DFT results

rhombohedral Sr$_{3}$RuS$_{6}$ in R$\bar{3}$c, No. 167 by DFT (r2SCAN) → cell volume V (hexagonal axes, 60 atoms) 1354 Å³
HfZrO in P3m1 by DFT (LDA) → cell volume V 44.96 Å³, number of atoms in the cell 3
TeP2O6Cl2 in P-3 by SevenNet-0+D3(BJ) (machine-learned potential) → cell volume V 224.7 Å³, number of atoms in the cell 11
monoclinic nickel thiophosphate (NiPS$_{3}$) in C2/m, No. 12 by optB88-vdW → cell volume V (20 atoms) 372.6 Å³, volume per atom 18.63 Å³
Li₂TiMoO₆ in R3, #146 by r²SCAN+U → cell volume V (hexagonal axes) 300.3 Å³, number of formula units Z 3
tetragonal KZnBN$_{2}$ in P4/mmm, No. 123 by hybrid DFT (HSE06) → cell volume V 109.8 Å³, number of formula units Z 1
orthorhombic LuYAg$_{2}$Se$_{4}$ in Imma, No. 74 by r²SCAN+rVV10 → cell volume V (32 atoms) 750.1 Å³
orthorhombic Ti$_{4}$SiN$_{2}$ in Cmcm, No. 63 by DFT (r2SCAN) → cell volume V 338.2 Å³, number of formula units Z 4
anatase-type zirconium oxide by DFT-PBE → cell volume V 173.5 Å³, number of atoms in the cell 12, volume per atom 14.46 Å³
monoclinic germanium oxide (GeO$_{2}$) in C2/c, No. 15 by DFT-PBEsol → cell volume V (Z = 8) 377.0 Å³, volume per atom 15.71 Å³
cubic ordered Cd$_{0.25}$Hg$_{0.75}$Te in P$\bar{4}$3m, No. 215 by DFT-PBE → cell volume V (8 atoms) 293.8 Å³
Ni$_{2}$GaO$_{2}$(BO$_{3}$) ludwigite by r²SCAN+U → cell volume V 333.7 Å³, number of formula units Z 4, volume per atom 9.270 Å³
orthorhombic IrRhAl$_{2}$ in Cmme, No. 67 by DFT-PBEsol → cell volume V (16 atoms) 220.3 Å³, volume per atom 13.77 Å³
tetragonal EuAg$_{4}$In$_{8}$ in I4/mmm, No. 139 by DFT (r2SCAN) → cell volume V (Z = 2) 590.7 Å³
Al2GaP3 in Cm by PET-OMat-S (machine-learned potential) → cell volume V (Z = 4) 501.2 Å³
Rb2Hg3Sn2S8 in P-1 by PET-MAD-S 1.6 (machine-learned potential) → cell volume V 441.9 Å³, number of formula units Z 1, volume per atom 29.46 Å³
orthorhombic B$_{4}$AlSb$_{5}$ in Imm2, No. 44 by DFT-PBE → cell volume V (20 atoms) 409.6 Å³
trigonal BaInSn in P3m1, No. 156 by DFT (r2SCAN) → cell volume V (Z = 1) 106.8 Å³
orthorhombic calcium tellurate (CaTeO$_{4}$) in Cmcm, No. 63 by DFT-PBEsol → cell volume V 363.7 Å³, number of atoms in the cell 24
hexagonal Ta$_{3}$Hf$_{3}$GeSi$_{2}$ in P$\bar{6}$2m, No. 189 by DFT-PBEsol → cell volume V (9 atoms) 157.2 Å³
monoclinic Sn$_{3}$S$_{2}$Se$_{4}$ in Cm, No. 8 by PBE+D3(BJ) → cell volume V (Z = 2) 440.6 Å³
orthorhombic Ca$_{2}$Au$_{3}$Al in Fmmm, No. 69 by DFT (r2SCAN) → cell volume V (Z = 8) 1072 Å³
rock-salt rubidium hydride in Fm$\bar{3}$m, No. 225 by SevenNet-0 (machine-learned potential) → cell volume V (Z = 4) 225.6 Å³, volume per atom 28.20 Å³
orthorhombic U$_{2}$CoPtGa in Pmc2$_{1}$, No. 26 by PET-OMat-S (machine-learned potential) → cell volume V (Z = 2) 181.9 Å³
orthorhombic CoRh in Amm2, No. 38 by DFT-PBEsol → cell volume V 145.8 Å³, number of atoms in the cell 12
hexagonal Pt$_{2}$SbTe in P$\bar{6}$m2, No. 187 by DFT (r2SCAN) → cell volume V 85.84 Å³, number of formula units Z 1
cubic Ga$_{2}$Si$_{2}$O$_{7}$ in Fd$\bar{3}$m, No. 227 by DFT (LDA) → cell volume V 746.6 Å³, number of formula units Z 8, volume per atom 8.484 Å³
Bi3AsSe2 in C2/c by DFT-PBEsol → cell volume V (Z = 4) 644.9 Å³
Sr2Ca5Sn3N2 in Cmmm by DFT (r2SCAN) → cell volume V 616.1 Å³, number of formula units Z 2, volume per atom 25.67 Å³
hexagonal tantalum monosulfide (TaS) in P$\bar{6}$m2, No. 187 by MS2 → cell volume V (2 atoms) 30.40 Å³
tetragonal PrPdSb$_{2}$ in P4/nmm, No. 129 by r²SCAN+rVV10 → cell volume V 199.8 Å³, number of formula units Z 2
trigonal Hg$_{2}$SeTe in P3m1, No. 156 by Stillinger-Weber (force field) → cell volume V 123.3 Å³, number of formula units Z 1, volume per atom 30.84 Å³